DFT results

Task: estimate the r²SCAN+rVV10 result for RbTlMgI4 (P21/m).
Answer: barycentre of the filled part of the I 5p band referenced to the valence band edge Ev -1.22 eV

Task: estimate the r²SCAN+rVV10 result for KScP2Se7 (C2).
Answer: barycentre of the filled part of the Se 4p band referenced to the valence band edge Ev -2.01 eV

Task: estimate the r²SCAN+rVV10 result for AlHTe (P1).
Answer: barycentre of the filled part of the Te 5p band referenced to the valence band edge Ev -2.40 eV

Q: What does r²SCAN+rVV10 give for SnCs₂PoSe₂ (#12)?
A: The barycentre of the filled part of the Po 6p band referenced to the valence band edge Ev is -0.94 eV, the occupation n_4p per Se atom is 4.8 and the barycentre of the filled part of the Se 4p band referenced to the valence band edge Ev is -1.82 eV.

Task: estimate the r²SCAN+rVV10 result for BaGeP₂ (#15).
Answer: barycentre of the filled part of the P 3p band referenced to the valence band edge Ev -2.11 eV

Task: estimate the DFT-r2SCAN result for Cu₄La₄K₂S₉ (#12).
Answer: barycentre of the filled part of the Cu 3d band referenced to the valence band edge Ev -1.79 eV, occupation n_3p per S atom 4.9 and barycentre of the filled part of the S 3p band referenced to the valence band edge Ev -2.84 eV

Task: estimate the r²SCAN+U+rVV10 result for Mn2SnCl6 (P-31m).
Answer: barycentre of the filled part of the Cl 3p band referenced to the valence band edge Ev -2.87 eV

Q: What does r²SCAN+U give for CeAg₂CsCl₆ (#148)?
A: The barycentre of the filled part of the Ce 4f band referenced to the valence band edge Ev is -0.19 eV, the occupation n_3p per Cl atom is 5.5 and the barycentre of the filled part of the Cl 3p band referenced to the valence band edge Ev is -3.18 eV.

Q: What does r²SCAN+rVV10 give for K2CaYbBi2 (P-4m2)?
A: The barycentre of the filled part of the Bi 6s band referenced to the valence band edge Ev is -10.72 eV, the occupation n_6p per Bi atom is 4.5 and the barycentre of the filled part of the Bi 6p band referenced to the valence band edge Ev is -2.10 eV.

Q: What does r²SCAN+rVV10 give for InI₂Br (#1)?
A: The barycentre of the filled part of the Br 4p band referenced to the valence band edge Ev is -2.02 eV.

Q: What does r²SCAN+rVV10 give for ZrHg₃S₂Cl₆ (#164)?
A: The barycentre of the filled part of the Cl 3p band referenced to the valence band edge Ev is -1.64 eV.

Task: estimate the r²SCAN+rVV10 result for emplectite CuBiS₂.
Answer: barycentre of the filled part of the S 3p band referenced to the valence band edge Ev -3.72 eV

Q: What does r²SCAN+U give for SnPuKCl₆ (#102)?
A: The barycentre of the filled part of the Sn 5s band referenced to the valence band edge Ev is -4.79 eV, the occupation n_5p per Sn atom is 1.2, the occupation n_3p per Cl atom is 5.5 and the barycentre of the filled part of the Cl 3p band referenced to the valence band edge Ev is -2.66 eV.

Q: What does r²SCAN+rVV10 give for MnNpSn2S5 (Cmc21)?
A: The barycentre of the filled part of the Sn 5s band referenced to the valence band edge Ev is -5.33 eV, the occupation n_5p per Sn atom is 1.6, the occupation n_3p per S atom is 4.6 and the barycentre of the filled part of the S 3p band referenced to the valence band edge Ev is -2.88 eV.

Q: What does r²SCAN+rVV10 give for GdKFr₂Cl₆ (#225)?
A: The barycentre of the filled part of the Cl 3p band referenced to the valence band edge Ev is -0.80 eV.

Q: What does r²SCAN+U give for K2UBrCl6 (P1)?
A: The barycentre of the filled part of the Br 4p band referenced to the valence band edge Ev is -0.25 eV, the occupation n_3p per Cl atom is 5.3 and the barycentre of the filled part of the Cl 3p band referenced to the valence band edge Ev is -2.90 eV.